Simulation summary

Pt₃Ni₂Ag in P4/mmm, tetragonal
functional: PBEsol+SOC
magnetic moment per formula unit: 1.84 μB

OsO₂F in P2₁2₁2₁, orthorhombic
functional: r2SCAN+rVV10
magnetic moment per formula unit: 0.00 μB

hexagonal Fe₃Sn
functional: DFT-r2SCAN
magnetic moment per formula unit: 7.98 μB

EuPd in Cmcm, orthorhombic
functional: PBEsol+SOC
remark: other calculations of this phase find no net moment
magnetic moment per formula unit: 6.86 μB

CsCl-type CoHf
functional: DFT-PBE
remark: not the ground state; doubtful
magnetic moment per formula unit: 0.83 μB

Sn₇Mo₃Se₆ in P6̄m2, hexagonal
functional: r2SCAN+rVV10
magnetic moment per formula unit: 0.00 μB

beta-manganese(II) pyrovanadate in C2/m, monoclinic
functional: r2SCAN+U+rVV10
magnetic moment per formula unit: 10.00 μB

DyScS3 in R32
functional: DFT-r2SCAN
remark: 4f moments left out
magnetic moment per formula unit: 0.00 μB